When Mn5Ge (space group R32, rhombohedral) is calculated with r2SCAN meta-GGA (remark: not the ground state; doubtful), the unit cell volume (hexagonal axes, 18 atoms) is 262.5 Å³. We ran r2SCAN+rVV10 on C26H28N4O10 (space group P-1, triclinic) and found that its unit cell volume (68 atoms) is 605.2 Å³. We ran DFT (PBEsol) on TaWCr2 (space group Fm-3m, cubic) and found that its cell volume is 221.8 Å³ and its number of formula units Z is 4. When ordered Zr0.5Ti0.5O2 (space group P2_1, monoclinic) is calculated with SevenNet-0 (machine-learned potential), the volume of the unit cell (12 atoms) is 133.2 Å³ and the volume per atom is 11.10 Å³. We ran PET-OMat-S (machine-learned potential) on MnFe (space group Cmme) and found that its volume of the unit cell (8 atoms) is 90.22 Å³. We ran DFT (PBEsol) on Mg2HfGa (space group P4/mmm, tetragonal) and found that its cell volume V (Z = 1) is 75.01 Å³. When Al2SiO (space group I-42d, tetragonal) is calculated with DFT (PBEsol), the unit cell volume (16 atoms) is 247.1 Å³. We ran MACE-MPA-0 (machine-learned potential) on M-YTaO4 and found that its unit cell volume is 303.9 Å³ and its number of formula units Z is 4. When RbMg13 (space group Fm-3c) is calculated with r2SCAN meta-GGA, the unit cell volume (112 atoms) is 3005 Å³. We ran r2SCAN+rVV10 on Na4BaTe3 (space group R-3m) and found that its unit-cell volume (hexagonal axes) is 825.1 Å³, its number of formula units Z is 3 and its volume per atom is 34.38 Å³. When Lu6CoBi2 (space group P-62m, hexagonal) is calculated with DFT (PBEsol), the unit cell volume is 222.8 Å³ and the number of atoms in the cell is 9. We ran PET-MAD-S 1.6 (machine-learned potential) on Au3CuIn (space group P21/c) and found that its cell volume (20 atoms) is 346.6 Å³ and its volume per atom is 17.33 Å³. When Ta3Te4S2 (space group C2/m, monoclinic) is calculated with r2SCAN+rVV10, the volume of the conventional unit cell (Z = 2) is 451.4 Å³. When zircon-type ScPO4 (space group I4_1/amd, tetragonal) is calculated with r2SCAN+rVV10, the cell volume V (Z = 4) is 249.6 Å³. We ran r2SCAN+D3(BJ) on C12H24N2S2 (space group P-1, triclinic) and found that its unit cell volume is 349.8 Å³ and its number of atoms in the cell is 40. When MoS3 (space group P-1, triclinic) is calculated with HSE06+D3, the unit cell volume (Z = 4) is 313.8 Å³. When NaAgO (space group F-43m) is calculated with SevenNet-0 (machine-learned potential), the volume of the unit cell (12 atoms) is 185.4 Å³. We ran DFT (PBEsol) on ordered BaS0.5Te0.5 (space group P4/nmm, tetragonal) and found that its unit-cell volume is 325.7 Å³, its number of atoms in the cell is 8 and its volume per atom is 40.72 Å³. We ran DFT (PBE) on SrCeCuO4 (space group I4mm, tetragonal) and found that its volume of the unit cell (14 atoms) is 187.5 Å³. When YAlAs2 (space group P21/c) is calculated with r2SCAN+rVV10, the unit-cell volume is 382.4 Å³, the number of atoms in the cell is 16 and the volume per atom is 23.90 Å³. When CsK2Au3C6 (space group C2/m) is calculated with r2SCAN meta-GGA, the conventional cell volume is 620.8 Å³ and the number of formula units Z is 2. We ran vdW-DF2 on WVO4 (space group Cmmm, orthorhombic) and found that its cell volume (Z = 2) is 137.3 Å³. We ran r2SCAN meta-GGA on In4GeSb2Te (space group I-42m) and found that its unit-cell volume is 544.0 Å³, its number of atoms in the cell is 16 and its volume per atom is 34.00 Å³. When PbFeO(BO3) (space group Pnma) is calculated with MS2, the unit cell volume (28 atoms) is 321.2 Å³.